DFT results

With r2SCAN, we obtain for Sc₃InBN₅ (Imm2, No. 44) a minimum optical phonon frequency ω_min at the Γ point (imaginary modes negative) of -714.1 1/cm.
Calculations on MoAg₈ (I4/mmm, No. 139) with r2SCAN yield a minimum optical phonon frequency ω_min at the Γ point (imaginary modes negative) of 83.95 1/cm.
Calculations on AgTl₂TaO₄ (Cm, No. 8) (fixed KTl₂TaO₄ cell) with HSE06 yield a minimum optical phonon frequency ω_min at the Γ point (imaginary modes negative) of -29.75 1/cm.
With EAM (force field), we obtain for WFe₂Ni (P4/mmm, No. 123) (at 5 gigapascals) (remark: doubtful: it relaxed to a cell whose proportions differ from the given one's by over 8%) a minimum optical phonon frequency ω_min at the Γ point (imaginary modes negative) of 114.8 1/cm.
With PBEsol, we obtain for PdAu2In (P4/mmm) a minimum optical phonon frequency ω_min at the Γ point (imaginary modes negative) of 76.79 1/cm.
Calculations on orthorhombic PtSi (Pnma) (+6.75% shear strain between [010] and [100]) with PET-MAD-S 1.6 (machine-learned potential) yield a minimum optical phonon frequency ω_min at the Γ point (imaginary modes negative) of 14.67 1/cm.
Calculations on Ti₃TaAl₂C₂ (P3m1, No. 156) with PBEsol yield a minimum optical phonon frequency ω_min at the Γ point (imaginary modes negative) of 86.01 1/cm.
With r2SCAN+D3(BJ), we obtain for SrBi₂O₄ (C2/m, No. 12) ((100) plane strained biaxially by -0.75%) a minimum optical phonon frequency ω_min at the Γ point (imaginary modes negative) of 35.74 1/cm.
With PET-MAD-S 1.6 (machine-learned potential), we obtain for Ti₃IrCuIn₃ (P6̄, No. 174) a minimum optical phonon frequency ω_min at the Γ point (imaginary modes negative) of 80.41 1/cm.
With PBEsol, we obtain for MgAgSn₂ (P4/mmm, No. 123) a minimum optical phonon frequency ω_min at the Γ point (imaginary modes negative) of 26.34 1/cm.
Calculations on LiSn₂I₅ (C2, No. 5) with PBEsol yield a minimum optical phonon frequency ω_min at the Γ point (imaginary modes negative) of 26.72 1/cm, an ε∞ (isotropic average) of 8.273 and a n_avg (long-wavelength limit, mean over directions) of 2.876.
With PBEsol, we obtain for Zn₃PtSn₈ (Pm3̄m, No. 221) a minimum optical phonon frequency ω_min at the Γ point (imaginary modes negative) of 54.20 1/cm.
With PBEsol, we obtain for Dion–Jacobson phase CsSr₂Nb₃O₁₀ a minimum optical phonon frequency ω_min at the Γ point (imaginary modes negative) of -70.03 1/cm, an ε∞ (isotropic average) of 4.699, a n_avg (long-wavelength limit, mean over directions) of 2.168 and a birefringence (ne − no) of -0.165.
Calculations on Mg₄NiGa (I422, No. 97) with PBEsol yield a minimum optical phonon frequency ω_min at the Γ point (imaginary modes negative) of 120.2 1/cm.
Calculations on W₂MoSnC₄ (P3m1, No. 156) with PBEsol yield a minimum optical phonon frequency ω_min at the Γ point (imaginary modes negative) of 59.06 1/cm.
Calculations on Zr2As (I4/mmm) with PBEsol yield a minimum optical phonon frequency ω_min at the Γ point (imaginary modes negative) of 98.40 1/cm.
With PBEsol, we obtain for CsIrTe₂ (R3̄m, No. 166) a minimum optical phonon frequency ω_min at the Γ point (imaginary modes negative) of 52.30 1/cm.
Calculations on wolframite-type scandium orthoniobate (P2/c, No. 13) ((001) plane strained biaxially by +2%) with r2SCAN yield a minimum optical phonon frequency ω_min at the Γ point (imaginary modes negative) of 132.7 1/cm, an ε∞ (isotropic average) of 4.952 and a n_avg (long-wavelength limit, mean over directions) of 2.225.
Calculations on quaternary Heusler MnCoNiSn (ε_biax = +1% in the (001) plane, all other strains zero) with HSE06 yield a minimum optical phonon frequency ω_min at the Γ point (imaginary modes negative) of 178.7 1/cm.
With r2SCAN, we obtain for AgCuHgGeSe₄ (I4̄, No. 82) a minimum optical phonon frequency ω_min at the Γ point (imaginary modes negative) of 24.28 1/cm, a directionally averaged lattice thermal conductivity κL at room temperature of 0.781 W m-1 K-1, a c-axis κ_lat at room temperature of 0.696 W m-1 K-1 and an average lattice thermal conductivity of the isotopically pure crystal at room temperature of 0.786 W m-1 K-1.
Calculations on Hf4Pd (I4/mmm) with PBEsol yield a minimum optical phonon frequency ω_min at the Γ point (imaginary modes negative) of 64.34 1/cm.
Calculations on Hf2ZrCN2 (P3m1) (-1.5% uniaxial strain along [11-20]) with PBEsol yield a minimum optical phonon frequency ω_min at the Γ point (imaginary modes negative) of 102.2 1/cm.
Calculations on barium silicide (P6/mmm, No. 191) (ε_biax = -3% in the (112̄0) plane, all other strains zero) with SevenNet-0 (machine-learned potential) yield a minimum optical phonon frequency ω_min at the Γ point (imaginary modes negative) of -41.70 1/cm.
Calculations on Hf₂Mo (P4/mmm, No. 123) with PBEsol yield a minimum optical phonon frequency ω_min at the Γ point (imaginary modes negative) of 46.01 1/cm.
Calculations on germanium(IV) fluoride (I4̄3m, No. 217) (at 1 gigapascals) with PBEsol+D3(BJ) yield a minimum optical phonon frequency ω_min at the Γ point (imaginary modes negative) of 150.1 1/cm.
With r2SCAN, we obtain for Ag₂Zn₂AlGaTe₆ (P1, No. 1) (at 1.5 gigapascals) a minimum optical phonon frequency ω_min at the Γ point (imaginary modes negative) of 30.99 1/cm.
With r2SCAN, we obtain for BaLaZn2Si2 (P-3m1) (-1% biaxial strain in the (0001) plane) a minimum optical phonon frequency ω_min at the Γ point (imaginary modes negative) of 74.13 1/cm.
With PBEsol, we obtain for hafnium tin carbide (R3m, No. 160) a minimum optical phonon frequency ω_min at the Γ point (imaginary modes negative) of 80.10 1/cm.
With PBEsol, we obtain for hexagonal magnesium boronitride a minimum optical phonon frequency ω_min at the Γ point (imaginary modes negative) of 48.26 1/cm.
Calculations on In2Ga2N3As (Pmm2) (+3.6% biaxial strain in the (010) plane, other dimensions held) with PET-OMAD-S (machine-learned potential) yield a minimum optical phonon frequency ω_min at the Γ point (imaginary modes negative) of 65.28 1/cm.
With PBEsol, we obtain for Cs₂Sb₂OTe₃ (P1, No. 1) a minimum optical phonon frequency ω_min at the Γ point (imaginary modes negative) of 27.24 1/cm and a n_avg (long-wavelength limit, mean over directions) of 2.820.
With r2SCAN, we obtain for B₂Al₂P₃Sb (R3m, No. 160) a minimum optical phonon frequency ω_min at the Γ point (imaginary modes negative) of 43.11 1/cm.